crystal & symmetry & system & theory & remark & result \\
\hline
monoclinic MgSbSe$_{2}$I & C2/m & - & r2SCAN & - & electron effective mass m* 0.34 m_e \\
GaO & Imm2 & (001) surface, ending in half a plane of Ga over O & r2SCAN & - & mean specific surface energy 1.11 J/m²; mean tensile surface stress averaged over in-plane directions 4.1 N/m \\
film of MgO (100) on cubic CsPbBr$_{3}$ (100) & - & - & r²SCAN+rVV10 with HSE06 band edges & - & band offset VBM(MgO) − VBM(CsPbBr$_{3}$) -1.11 eV; band offset CBM(MgO) − CBM(CsPbBr$_{3}$) 4.56 eV \\
cubic Y$_{2}$RhPd & Fm$\bar{3}$m & - & r2SCAN & - & real part ε$_{1}$ of the complex permittivity for 633 nm light -4.7; dielectric loss factor ε″ at 633 nm wavelength 10 \\
tetragonal La$_{2}$RhPt$_{3}$Si$_{4}$ & P$\bar{4}$m2 & - & r2SCAN & - & cell length a 4.249 Å; c lattice constant 9.992 Å; density 9.924 g/cc; mean nearest-neighbour distance 2.618 Å \\
LaPrZr2O7 & Imma & - & r2SCAN & 4f levels left out & E_above_hull 0.0 meV atom⁻¹; density 6.07 g/cc \\
tetragonal HfNbZn$_{2}$ & P4/mmm & - & r2SCAN & - & Bader partial charge averaged over Hf sites 1.20 e; Bader partial charge averaged over Nb sites 0.32 e; Bader partial charge averaged over Zn sites -0.76 e \\
Zr2Pt2Ga & C2/c & - & r2SCAN & - & Bader partial charge averaged over Zr sites 1.66 e; Bader partial charge averaged over Pt sites -1.49 e; Bader partial charge averaged over Ga sites -0.35 e \\
orthorhombic CaFeOSe & Pnma & absolute temperature 300 K & r2SCAN & - & median heat-carrier MFP 41 nm; median v$_{g}$ of heat-carrying phonons 2.3 km/s; median relaxation time of heat-carrying phonons 15 ps \\
tetragonal NaLiBeGeSe$_{4}$ & I$\bar{4}$ & +1% uniaxial deformation along [001] & PBEsol & - & hole effective mass m$_{h}$* harmonically averaged over directions 0.641 m_e; E$_{strained}$ − E$_{unstrained}$ 0.079 meV atom⁻¹; uniaxial stress (+ tensile, − compressive) 0.128 GPa \\
tetragonal MoO$_{2}$ (101)/ZnSe (110) junction & - & - & r²SCAN+rVV10 & - & shortest distance across the interface 1.91 Å; dipole-induced potential shift at the interface -0.791 eV \\
monoclinic Sr$_{2}$Ti$_{6}$O$_{13}$ & C2/m & - & r²SCAN+U & - & net magnetization 0.00 μB/atom \\